Cu2SeSnTe3Zn [Cm, No. 8]
functional: SevenNet-0 (machine-learned potential)
unit-cell volume: 450.3 Å³
number of formula units Z: 2
volume per atom: 28.14 Å³

Sc2S3 [R-3]
functional: PET-OMAD-S (machine-learned potential)
unit-cell volume (hexagonal axes): 632.5 Å³
number of formula units Z: 6

As2In3N [P3m1, No. 156]
functional: r2SCAN
unit-cell volume: 143.2 Å³
number of atoms in the cell: 6

Mn2MoSi [C2/m, No. 12]
functional: r2SCAN
unit-cell volume (Z = 2): 94.90 Å³
volume per atom: 11.86 Å³

LiCuSe [P-6m2]
functional: r2SCAN
unit-cell volume: 53.80 Å³
number of atoms in the cell: 3
volume per atom: 17.93 Å³

MoNi2Si2 [C2/c]
functional: r2SCAN
unit-cell volume (Z = 8): 489.6 Å³

CuV2Se4 [Fd-3m]
functional: SevenNet-l3i5 (machine-learned potential)
remark: not the ground state
unit-cell volume (56 atoms): 1122 Å³

HfCoCu4 [F-43m]
functional: MACE-MPA-0 (machine-learned potential)
unit-cell volume (Z = 4): 315.2 Å³

AgCu3O2 [R-3m]
functional: MACE-MPA-0 (machine-learned potential)
unit-cell volume (hexagonal axes, Z = 3): 261.7 Å³

1T-hafnium(IV) sulfide [P-3m1, No. 164]
functional: PBE+D3(BJ)
unit-cell volume: 64.54 Å³
number of formula units Z: 1
volume per atom: 21.51 Å³

As2I2Mg [R-3m, No. 166]
functional: rev-vdW-DF2
unit-cell volume (hexagonal axes, Z = 3): 453.9 Å³
volume per atom: 30.26 Å³

BiSbTe3 [R3m, No. 160]
functional: rev-vdW-DF2
unit-cell volume (hexagonal axes): 512.8 Å³
number of formula units Z: 3